Calculated properties

compound	symmetry	functional	DOS at EF [per eV per atom]
Y2NiAl3	P63/mmc, No. 194	r2SCAN	0.71
C18H12AuS12	P-1, No. 2	r²SCAN+rVV10	0.15
Pd5Si	Cmcm, No. 63	r2SCAN	0.58
Ba4GaO	P21/m, No. 11	r2SCAN	0.55
SrCa2F	Fd-3m	r²SCAN+rVV10	0.41
Sr6IrSb2	P-62m, No. 189	r²SCAN+rVV10	0.38
HfVAl6	P4/mmm, No. 123	r2SCAN	0.26
La2Rh3GeSi4	P-4m2, No. 115	r2SCAN	0.45
La3Zr7Ir4	C2/m, No. 12	r2SCAN	0.90
Sc3Au2Ga	P4/mmm	r2SCAN	0.56
Pt3Ge2Si2	C2/m, No. 12	r2SCAN	0.25
Ag6AuSb	P4/mmm	r2SCAN	0.29